DFT results

NaClO3 [P213] by DFT-r2SCAN -> unit cell volume 278.0 Å³, number of atoms in the cell 20
monoclinic CdInS$_2$Cl [P2/m, No. 10] by DFT (LDA) -> unit cell volume 112.9 Å³, number of atoms in the cell 5
rhombohedral Sc$_7$NBr$_{12}$ [R$\bar{3}$, No. 148] by r2SCAN+rVV10 -> unit cell volume (hexagonal axes) 1458 Å³, number of atoms in the cell 60
rhombohedral Lu$_2$ThS [R$\bar{3}$m, No. 166] by DFT-r2SCAN -> unit cell volume (hexagonal axes, Z = 3) 308.2 Å³
trigonal GeSi$_3$C$_3$Sn [P3m1, No. 156] by PET-OMAD-S (machine-learned potential) -> unit cell volume (Z = 1) 111.2 Å³, volume per atom 13.91 Å³
RbBF4 [I41/amd] by DFT-r2SCAN -> unit cell volume (24 atoms) 355.9 Å³, volume per atom 14.83 Å³
hexagonal U$_2$Co$_3$Ge [P6$_3$/mmc, No. 194] by DFT-PBEsol -> unit cell volume 168.3 Å³, number of formula units Z 2, volume per atom 14.02 Å³
hexagonal Sr$_3$RhIn$_3$Sn$_2$ [P$\bar{6}$2m, No. 189] by SevenNet-l3i5 (machine-learned potential) -> unit cell volume 255.7 Å³, number of formula units Z 1
orthorhombic Rb$_2$BeSiTe$_2$Se$_2$ [Fdd2, No. 43] by r2SCAN+rVV10 -> unit cell volume (Z = 8) 2089 Å³
monoclinic ZrTi$_2$O$_5$ [C2/c, No. 15] by r2SCAN+U -> unit cell volume 380.5 Å³, number of formula units Z 4, volume per atom 11.89 Å³
tetragonal Hf$_3$Si$_2$ [P4/mbm, No. 127] by r2SCAN+rVV10 -> unit cell volume (10 atoms) 177.9 Å³, volume per atom 17.79 Å³
CoIrIn4 [I422] by DFT-PBEsol -> unit cell volume 226.5 Å³, number of formula units Z 2
Sr2AuP [R-3m] by DFT-PBEsol -> unit cell volume (hexagonal axes, Z = 3) 362.2 Å³
hexagonal Y$_3$CuAl$_3$Ge$_2$ [P$\bar{6}$2m, No. 189] by PET-OMAD-S (machine-learned potential) -> unit cell volume 172.0 Å³, number of atoms in the cell 9
NaBa2GdS4 [Fmm2] by DFT-r2SCAN -> unit cell volume (Z = 4) 933.1 Å³
monoclinic Li$_4$S$_3$OH$_4$ [Pm, No. 6] by DFT-PBEsol -> unit cell volume 156.3 Å³, number of atoms in the cell 12, volume per atom 13.02 Å³
Ga2B2N3P [Pmm2] by DFT (LDA) -> unit cell volume (Z = 1) 103.2 Å³
rhombohedral In$_4$GaAsP$_4$ [R3m, No. 160] by DFT-r2SCAN -> unit cell volume (hexagonal axes) 755.4 Å³, number of formula units Z 3
cubic LiInSe$_2$ [Fd$\bar{3}$m, No. 227] by r2SCAN+rVV10 -> unit cell volume 1362 Å³, number of atoms in the cell 64
tetragonal Fe$_5$Al$_4$Si [P4/mmm, No. 123] by SevenNet-0 (machine-learned potential) -> unit cell volume (Z = 1) 115.8 Å³
monoclinic K$_2$CdThTeS$_3$ [Pm, No. 6] by DFT-r2SCAN -> unit cell volume 237.3 Å³, number of formula units Z 1
trigonal SrBi$_2$O$_6$ [P$\bar{3}$1m, No. 162] by DFT-PBEsol -> unit cell volume 144.2 Å³, number of formula units Z 1, volume per atom 16.02 Å³
monoclinic ordered In$_{0.25}$Al$_{0.25}$Ga$_{0.5}$Sb$_{0.75}$As$_{0.25}$ [Pm, No. 6] by PET-OMat-S (machine-learned potential) -> unit cell volume (8 atoms) 240.8 Å³
PtCd2 [Fm-3m] by DFT-PBEsol -> unit cell volume 252.2 Å³, number of atoms in the cell 12